Computed values

amorphous C:H (89 at.% C and 11 at.% H, 3.221 g/cm3); r²SCAN+rVV10 (remark: a learned potential made the glass; the glass is under strong stress); Cahill–Pohl κ_min at room temperature: 1.8 W/m-K; Cahill–Pohl κ_min in the high-temperature limit: 6.6 W/m-K; longitudinal acoustic velocity: 16.5 km s⁻¹; shear wave velocity: 10.5 km s⁻¹
CsAlMo2O8 (P-3m1); DFT (r2SCAN); lowest zone-centre optic mode frequency (negative when imaginary): -41.29 cm^-1
Ca4CuZn (P4/mmm); DFT (r2SCAN); cell volume per atom: 29 Å³/atom
CeRb2S4Th (P2/m); r²SCAN+rVV10; Vzz(Th): 11.5 ×10²¹ V/m²; quadrupole asymmetry parameter for thorium: 0.32; magnitude of e²qQ/h at the Th site: 862 MHz; highest pure quadrupole resonance frequency of thorium: 254 MHz